{"formula": "hexagonal ordered LaAgGe0.5Si0.5", "sg": "P-6m2", "xc": "r2SCAN", "interband contribution to ε2 at 0.5 eV": 4.2, "interband contribution to ε2 at 0.75 eV": 6.0, "interband contribution to ε2 at 1 eV": 26, "interband contribution to ε2 at 1.25 eV": 36, "interband contribution to ε2 at 1.5 eV": 25, "interband contribution to ε2 at 2 eV": 15}
{"formula": "rhombohedral cobalt orthotellurate (Co3TeO6)", "sg": "R3", "xc": "r2SCAN+U and HSE06", "max. longitudinal piezo coefficient e [C m⁻²]": 0.45, "piezoelectric coefficient d33 maximized over crystal orientation [pC/N]": 2.1, "maximum shear piezoelectric charge constant [pC/N]": 4.2, "absolute value of the hydrostatic piezoelectric modulus dh [pC/N]": 1.6, "maximum longitudinal g coefficient [mV m/N]": 22.5, "(k_t²)_max [%]": 0.7}
{"formula": "Ac3Ta2O2N5", "sg": "I4/mmm", "xc": "r2SCAN", "electron band mass [m0]": 0.21}
{"formula": "tetragonal Y-Ta-Ru compound YTa2Ru2", "sg": "I4/mmm", "xc": "r2SCAN", "interband contribution to ε2 at 0.5 eV": 73, "interband contribution to ε2 at 0.75 eV": 38, "interband contribution to ε2 at 1 eV": 32, "interband contribution to ε2 at 1.25 eV": 20, "interband contribution to ε2 at 1.5 eV": 18, "interband contribution to ε2 at 2 eV": 18}
{"formula": "trigonal Al2AsInP2", "sg": "P3m1", "case": "+1.5% (10-10) biaxial strain", "xc": "PBEsol", "volume per atom [Å³/atom]": 23.3}
{"formula": "HfZn3", "sg": "P4/mmm", "xc": "HSE06", "remark": "without LO-TO splitting", "maximum zone-center phonon frequency (no LO-TO splitting) [cm⁻¹]": 185}
{"formula": "cubic titanium cobalt ruthenium germanide (TiCoRuGe)", "sg": "F-43m", "xc": "r2SCAN+SOC", "magnetic anisotropy energy density [MJ/m³]": -0.18, "magnetic anisotropy energy (MAE) [meV per magnetic atom]": -0.061}
{"formula": "monoclinic plutonium (Pu)", "sg": "P2_1/m", "xc": "vdW-DF-cx", "remark": "doubtful", "theoretical bandgap [eV]": 0.00, "lab value": "Pu (phase not stated): band gap 0 eV (metallic, no gap)"}
{"formula": "monoclinic Ba4Br2Si3", "sg": "P2_1/c", "xc": "r2SCAN+rVV10", "E above hull [meV/atom]": 0.0, "atomisation energy per atom [eV/atom]": 4.17, "calculated density [g/cm3]": 4.60}
{"formula": "tetragonal calcium mercury fluoride (CaHgF4)", "sg": "P4/nmm", "case": "(2+2) SL", "xc": "r2SCAN", "calculated density [g/cm3]": 6.283, "⟨dNN⟩ [Å]": 2.378, "lattice parameter a [Å]": 3.893, "c [Å]": 11.05, "mean interatomic distance between calcium and its 8 nearest neighbouring atoms [Å]": 2.368, "mean interatomic distance between mercury and its 8 nearest neighbouring atoms [Å]": 2.405}
{"formula": "BiZnO2Cl", "sg": "P21/m", "xc": "r2SCAN+rVV10", "E above hull [meV/atom]": 76, "atomisation energy per atom [eV/atom]": 3.74, "calculated density [g/cm3]": 6.41, "ΔHf (incl. SOC) [eV/atom]": -1.408}
{"formula": "tetragonal CdSeSnTe", "sg": "P4mm", "xc": "LDA", "lowest ω_opt(Γ) (< 0 if imaginary) [cm⁻¹]": 26.21}
{"formula": "trigonal dysprosium aluminum chloride (DyAl3Cl12)", "sg": "P3_112", "case": "Mg_Al, Wyckoff position 3b (0.93, 0.07, 5/6), most favorable growth conditions for this defect", "xc": "r2SCAN+rVV10 with HSE06 band edges", "remark": "further charges may be stable", "E_f(q = 0, EF = E_VBM) [eV]": 1.46, "E_f(q = -1, EF = E_VBM) [eV]": 3.23}
{"formula": "tetragonal W-Cu-Al compound W4CuAl5", "sg": "P4/mmm", "xc": "HSE06", "N(E) within ~0.2 eV of EF [states/eV per atom]": 0.428}
{"formula": "SrMg3TiN4", "sg": "Cm", "xc": "r2SCAN", "volume per atom [Å³/atom]": 13.4}
{"formula": "tetragonal Ti-Pd-Cu compound Ti2PdCu", "sg": "P4/mmm", "xc": "r2SCAN", "magnitude of CQ(Pd) [MHz]": 58.1, "Pd NQR frequency ν_NQR (highest line) [MHz]": 17.4, "Vzz(Cu) [×10²¹ V/m²]": -2.19, "asymmetry parameter η of the Cu EFG tensor": 0.00, "magnitude of CQ(Cu) [MHz]": 11.7, "Cu NQR frequency ν_NQR (highest line) [MHz]": 5.84}